r2SCAN+rVV10 predicts that Pb1 S2 Sn1 (space group Pmc2_1) has a cell volume of 201.7 Å³ and a number of formula units Z of 2.
DFT-PBE predicts that Sb4Te3 (space group R-3m) has a cell volume (hexagonal axes, 21 atoms) of 695.7 Å³.
DFT-r2SCAN predicts that Al2 Hf1 P2 Se2 (space group P-3m1) has a cell volume (7 atoms) of 165.3 Å³.
DFT-r2SCAN gives Rh3H8 (space group I4/mmm) a cell volume (22 atoms) of 146.7 Å³ and a volume per atom of 6.670 Å³.
rev-vdW-DF2 gives Bi4 Ge1 Te7 (space group P-3m1) a cell volume (Z = 1) of 400.2 Å³.
DFT-r2SCAN gives Co5 Cu1 Te8 (space group F-43m) a cell volume of 1226 Å³, a number of atoms in the cell of 56 and a volume per atom of 21.89 Å³.
DFT-PBEsol predicts that Ni1 O3 Sb1 (space group R-3c) has a cell volume (hexagonal axes) of 315.5 Å³, a number of formula units Z of 6 and a volume per atom of 10.52 Å³.
GFN1-xTB (tight binding) gives Al2 Ga1 P3 (space group Imm2) a cell volume of 261.0 Å³ and a number of formula units Z of 2.
PET-OMat-S (machine-learned potential) predicts that CaMnFeGe2 (space group I-4m2) has a cell volume (10 atoms) of 171.3 Å³.
r2SCAN+D4 predicts that Br2 Ge1 (space group R-3m) has a cell volume (hexagonal axes, Z = 3) of 268.0 Å³ and a volume per atom of 29.78 Å³.
DFT-PBEsol gives Li8Ba2Bi3Sb (space group Pm) a cell volume of 348.6 Å³ and a number of atoms in the cell of 14.
PET-OMAD-S (machine-learned potential) predicts that As1 Li2 P1 Zn2 (space group P-4m2) has a cell volume (6 atoms) of 96.29 Å³.
DFT-PBEsol gives 4H-Ag a cell volume (4 atoms) of 66.51 Å³.
DFT-r2SCAN predicts that Al1 Br2 I2 Na2 Pd5 (space group I4/mmm) has a cell volume of 568.3 Å³ and a number of formula units Z of 2.
DFT-r2SCAN predicts that C1 Nb1 Sn1 Ta1 (space group R-3m) has a cell volume (hexagonal axes) of 382.6 Å³ and a number of formula units Z of 6.
EAM (force field) gives Ag5 Cu1 (space group P-3m1) a cell volume of 98.46 Å³ and a number of formula units Z of 1.
DFT-r2SCAN gives BaSc2RuGe (space group P4/nmm) a cell volume of 241.8 Å³, a number of formula units Z of 2 and a volume per atom of 24.18 Å³.
rev-vdW-DF2 predicts that BeCu2GeS4 (space group I-4) has a cell volume (16 atoms) of 276.5 Å³.
DFT-PBEsol gives Cu3 Ge1 Sr2 (space group R-3m) a cell volume (hexagonal axes) of 343.5 Å³, a number of formula units Z of 3 and a volume per atom of 19.08 Å³.
DFT-HSE06 predicts that Li2 S5 Sr2 Th1 (space group C2/m) has a cell volume of 463.6 Å³ and a number of formula units Z of 2.
DFT-HSE06 gives Ba1 Ni1 O4 Sr2 (space group C2/c) a cell volume (Z = 4) of 528.2 Å³.
r2SCAN+U+rVV10 gives Ag1 Br6 V2 (space group P-31m) a cell volume (9 atoms) of 231.8 Å³.
DFT-PBEsol gives HfCoPdSi2 (space group I-4m2) a cell volume (10 atoms) of 141.5 Å³ and a volume per atom of 14.15 Å³.
MACE-MPA-0 (machine-learned potential) predicts that Mg1 O4 Zn3 (space group Pm) has a cell volume of 98.69 Å³ and a number of formula units Z of 1.
DFT (LDA) predicts that C2 Si1 Sn1 (space group P-6m2) has a cell volume (4 atoms) of 64.59 Å³.
r2SCAN+rVV10 predicts that La2Te3 (space group R-3c) has a cell volume (hexagonal axes) of 2060 Å³ and a number of atoms in the cell of 60.
PET-OMat-S (machine-learned potential) predicts that Cu2 Eu1 Ga2 (space group P4/nmm) has a cell volume (10 atoms) of 183.4 Å³.
DFT-HSE06 predicts that vacancy-ordered double perovskite Cs2TeBr6 has a cell volume (Z = 4) of 1409 Å³.
DFT-PBEsol predicts that vacancy-ordered double perovskite Cs2HfCl6 has a cell volume of 1094 Å³ and a number of atoms in the cell of 36.
PET-MAD-S 1.6 (machine-learned potential) predicts that Ag2 F8 Mg1 (space group I422) has a cell volume of 283.4 Å³ and a number of formula units Z of 2.
PET-MAD-S 1.6+D3(BJ) (machine-learned potential) predicts that brucite MgH2O2 (space group P-3m1) has a cell volume of 39.02 Å³ and a number of formula units Z of 1.
DFT-HSE06 predicts that Cu1 In1 Mg1 Te3 (space group Cm) has a cell volume (12 atoms) of 379.0 Å³.